DFT results

Formula  Space group  Functional  Electronic specific-heat coefficient γ [mJ/(mol K²)]
Zr4Co3NiSi4  I-42m  PBEsol+DMFT  69.31